formula, space group, system, theory, remark, result, experiment
C14H15ClN2O, P-1, -, r2SCAN+rVV10, -, avg. Bader charge (C) 0.14 e; avg. Bader charge (H) 0.18 e; avg. Bader charge (O) -1.19 e; avg. Bader charge (N) -1.34 e; avg. Bader charge (Cl) -0.76 e, -
Nb₅Ru, "P4/mmm, #123", -, PBEsol, without LO-TO splitting, ω_max(Γ) 251 cm^-1, -
C₂₀H₁₄O₂, "P1̄, #2", vacancy on the O sublattice, r2SCAN+rVV10 with HSE06 band edges, -, "ZPL (e⁻ capture at q = +1) 2.39 eV; dFC (electron capture, initial charge state +1) 0.15 eV; mean energy of the phonons coupled to electron capture by a center of charge +1 86 meV; classical activation energy for non-radiative electron capture by a centre of charge +1 8.04 eV; peak emission energy Eem for electron capture at charge +1 (if radiative) 2.23 eV; free-to-bound emission linewidth at room temperature (electron capture in charge state +1) 0.28 eV", -
Pd₆Pt₃Cu, "P2₁/m, #11", -, r2SCAN, -, volume 14.7 Å^3/atom, -
O1-nickel(IV) oxide, "P3̄m1, #164", +0.8% [11̄00] uniaxial strain, PBEsol+DMFT, -, largest lasting magnetic moment of any d shell in the paramagnetic regime 0.045 μ_B; max. d-shell μ_inst 1.193 μ_B, -
FrLaF₄, "Pnma, #62", -, r2SCAN, -, vib. free energy (50 K) 34 meV per atom; vib. free energy (100 K) 30 meV per atom; vib. free energy (200 K) 11 meV per atom; vib. free energy (298 K) -18 meV per atom; vib. free energy (600 K) -150 meV per atom; vib. free energy (1000 K) -383 meV per atom, -
TaSeS, R3m, -, r2SCAN+rVV10, -, ε′(633 nm) 9.8; dielectric loss factor ε″ at 633 nm wavelength 3.5, -
HfZr₂Sn, "P4/mmm, #123", -, r2SCAN, "metallic, and in good metals electrons carry most of the heat", Pugh's ratio B/G 2.41; longitudinal wave speed cL 4.33 km s⁻¹; transverse speed of sound 2.24 km s⁻¹; average acoustic velocity 2.50 km s⁻¹; Debye characteristic temperature 266 K; minimum lattice thermal conductivity κ_min 0.62 W m-1 K-1, -
c-boron monophosphide, -, -, r2SCAN, "of the electrons alone, at long wavelengths", refraction index 2.95, "refractive index = 3.1 (zincblende, visible range)"
Sc3Pd4Ga, P4/mmm, -, r2SCAN, -, minimum Pd–Ga interatomic distance 2.78 angstrom; minimum Sc–Pd interatomic distance 2.78 angstrom, -
Ag₂Hg₇P₈Br₆, "C2/m, #12", -, r2SCAN, -, theoretical VBM–CBM gap 1.01 eV, -
RhPb₂ contact to Ge(001), -, -, r2SCAN with HSE06 band edges, this method failed its lab check, Ec − EF at the interface 0.63 eV; EF − Ev at the interface 0.03 eV, -
LiNiMnO₄, "Imma, #74", -, HSE06, -, theoretical Eg^dir 2.41 eV, -
NaZn₂AlSe₄, "I4̄2m, #121", -, PBEsol, -, theoretical density 4.245 g cm⁻³; average nearest-neighbour interatomic distance 2.455 angstrom; lattice constant a 5.962 angstrom; c-axis length 10.93 angstrom; mean distance d_avg of the 4 nearest atoms from the Zn site 2.476 angstrom, -
Sc₂Hf₂Ag, "I4/mmm, #139", -, r2SCAN, -, Sc spin moment magnitude (with SOC) 0.20 μ_B; Hf spin moment magnitude (with SOC) 0.15 μ_B; total spin magnetic moment with spin-orbit coupling 1.19 μB per formula unit, -
Hf₂₄Os₃₀Ga₁₁, "I4/m, #87", -, r2SCAN, -, theoretical density 16.86 g cm⁻³; energy above the lowest-energy combination of other phases 3 meV per atom; E_coh 7.21 eV/atom; total DOS at the Fermi energy 0.07 per eV per atom, -